Simulation summary

* a-As0.26Se0.41S0.33: r²SCAN+rVV10 (remark: a learned potential made the glass; this method failed its lab check; its conductivities tend to be low) Allen-Feldman thermal conductivity (600 K) 0.151 W/(m K)
* Sr2MgRh4Ge3 (space group P-4m2, no. 115), neutral Ge vacancy (VGe) (5-fold site), 30-atom supercell, referenced to the pure elements: hybrid DFT (HSE06) (remark: doubtful: it includes the strain energy of another functional's geometry) formation energy 3.25 eV
* amorphous W51Ti49: DFT (r2SCAN) (remark: a learned potential made the glass; some cells are partly ordered) density 11.7 g/cm³
* Nb2H (space group C2/m): PET-OMAD-S (machine-learned potential) (remark: without LO-TO splitting) highest zone-center phonon 1717 cm⁻¹
* La2SbTe2 (space group Ibam, no. 72): r²SCAN+rVV10 formation energy -1.58 eV per atom
* Si4GeSn3 (space group Cmm2), +4.5% biaxial strain in the (001) plane: GFN1-xTB (tight binding) volume 26.3 Å³ per atom
* KH3As4O12 (space group P1): DFT (r2SCAN) electron mass (at 14° from a) 0.48 m_e, electron mass (at 7° from the normal to the ac plane) 0.58 m_e, electron mass (at 14° from [10−1]) 0.70 m_e
* SrAuGa6 (space group P4/mmm, no. 123): DFT (r2SCAN) permittivity at 633 nm (ε1) -2.3, permittivity at 633 nm (ε2) 19